Simulation summary

Crystal & Symmetry & System & Functional & Remark & Result \\
\hline
CaMg$_2$NAs & P4/mmm & - & HSE06 & - & theoretical energy gap 0.62 eV \\
potassium zinc hydride K$_2$ZnH$_4$ & Pnma & - & r2SCAN & - & m*$_h$,a 1.4 m_0; b-axis hole effective mass 2.6 m_0; hole eff. mass (c direction) 4.5 m_0 \\
CsHgIBr$_2$ & P2$_1$/m & - & r2SCAN+rVV10 & - & average volume per atom 37.2 Å3/atom \\
zinc scandium chromium oxide ZnScCrO$_4$ & Imma & - & r2SCAN+U & - & dE_g/dP 8.2 meV/GPa; theoretical volume deformation potential of the band gap a$_V$ -1.45 eV; theoretical dE_g^dir/d ln V -1.52 eV; relative change in magnetic moment per unit volumetric strain, (dM/M)/(dV/V) 0.20; bulk modulus −V(∂P/∂V) 178 GPa \\
intermetallic Zr$_3$Zn$_2$In & P4/mmm & - & r2SCAN & - & real part of the dielectric constant at a wavelength of 633 nm 0.74; imaginary part of the relative permittivity at 633 nm 18 \\
calcium antimonide Ca$_2$Sb & I4/mmm & - & HSE06 & - & electronic contribution to the dielectric constant 10.9; optical refractive index 3.31; birefringence 0.070; below-gap reflectance 0.287; electronic part of the polarisability (α$_{el}$) 17.1 Å³ per formula unit \\
Ni2Zn & C2/m & - & r2SCAN & - & mean atoms-in-molecules (AIM) basin volume for Ni 11.4 Å3; mean atoms-in-molecules (AIM) basin volume for Zn 10.8 Å3 \\
intermetallic ScZrW$_4$ & F-43m & - & r2SCAN & metallic, and in good metals electrons carry most of the heat & electronic thermal conductivity from the Wiedemann–Franz law at 300 K 37 W/m-K; bulk modulus divided by modulus of rigidity 2.55; compressional wave velocity 4.91 km s⁻¹; shear-wave speed c$_s$ 2.49 km s⁻¹; average sound speed v$_{avg}$ 2.79 km s⁻¹; T$_D$ 315 K; minimum lattice thermal conductivity 0.79 W/m-K \\
zirconium chromium aluminum carbide ZrCr$_3$Al$_2$C$_2$ & P3m1 & - & PBEsol & - & min. optical phonon freq. at Γ (imag. as negative) 92.39 cm⁻¹ \\
ordered Ga$_{0.5}$Al$_{0.5}$Sb$_{0.5}$As$_{0.5}$ & R3m & - & r2SCAN+rVV10 & - & bulk modulus divided by modulus of rigidity 1.69; compressional wave velocity 4.87 km s⁻¹; shear-wave speed c$_s$ 2.80 km s⁻¹; average sound speed v$_{avg}$ 3.11 km s⁻¹; T$_D$ 313 K; minimum lattice thermal conductivity 0.67 W/m-K \\
HfIrCu2 & P4/mmm & - & PET-OMAD-S (machine-learned potential) & - & min. optical phonon freq. at Γ (imag. as negative) 114.1 cm⁻¹ \\
CsKH2S2 & Pm & +2% biaxial strain in the (100) plane & r2SCAN & - & min. optical phonon freq. at Γ (imag. as negative) 40.35 cm⁻¹; one-third of the trace of the high-frequency dielectric tensor 2.672; n$_∞$ (orientational average) 1.635 \\
intermetallic Mg$_2$Hf$_2$Ti & I4/mmm & Zn substituting for Mg, 1/10 substitution & PBEsol & - & density of electronic states g(E) within roughly 0.4 eV on either side of the Fermi level 0.756 states/eV per atom \\
Tl(NH$_3$)$_2$F & C2/c & - & HSE06 & - & theoretical energy gap 4.15 eV \\
cubic antiperovskite Sr$_3$PbO & - & - & HSE06+SOC & - & undoped Seebeck coefficient at 300 K 38 μV/K; undoped Seebeck coefficient at 600 K 44 μV/K; undoped Seebeck coefficient at 900 K 43 μV/K \\
indium tin molybdenum oxide InSnMoO$_6$ & P4$_2$nm & - & HSE06 & - & theoretical E$_g$^dir 2.33 eV \\